Simulation summary

Calculations on BaPd2Ge [R-3m] with r2SCAN yield an energy above hull of 55 meV/atom, a cohesive energy of 4.21 eV/atom, a states at Fermi level of 0.57 per eV per atom, an unenhanced Sommerfeld coefficient of 5.36 mJ/(mol K²) and a density of 7.47 g/cm³.
With r2SCAN, we obtain for FePd8Ga2 [C2/m] an energy above hull of 48 meV/atom, a cohesive energy of 4.30 eV/atom, a states at Fermi level of 0.46 per eV per atom, an unenhanced Sommerfeld coefficient of 12.0 mJ/(mol K²) and a density of 10.8 g/cm³.
With r2SCAN, we obtain for Ta5Si3N [P63/mcm] an energy above hull of 57 meV/atom, a cohesive energy of 7.26 eV/atom, a states at Fermi level of 0.33 per eV per atom, an unenhanced Sommerfeld coefficient of 7.02 mJ/(mol K²), a density of 12.93 g/cm³ and a formation energy with spin-orbit coupling of -0.749 eV/atom.
With r2SCAN, we obtain for cubic Yb<sub>4</sub>Ru<sub>7</sub>Sb<sub>6</sub> [Im-3m] an energy above hull of 28 meV/atom, a cohesive energy of 4.53 eV/atom, a states at Fermi level of 0.88 per eV per atom, an unenhanced Sommerfeld coefficient of 35.2 mJ/(mol K²), a density of 10.87 g/cm³ and a formation energy with spin-orbit coupling of -0.579 eV/atom.